[PBE] Cs2NaTiCl6 (Fm-3m): net moment per formula unit = 1.0 μB
[r2SCAN] awaruite (Ni3Fe): total magnetic moment = 5.26 μB per formula unit
[HSE06] Bi2SbO6 (C2/c): magnetic moment = 0.00 μB/formula unit
[PBEsol] Ru2Ir2Co (R3m) (remark: another spin order may be lower): total spin moment = 1.51 μB per formula unit
[r2SCANh] RbScTe4 (P4/nbm): magnetic moment = 0.00 μB per formula unit
[r2SCAN+U] AgNiCo3O8 (C2/m): total magnetic moment per formula unit = 0.00 μB
[r2SCAN] ScRh3Ga2 (P-3m1): net magnetic moment = 0.00 μB/formula unit
[r2SCAN+rVV10] AlB3O6 (C2/m): magnetic moment per formula unit = 0.00 μB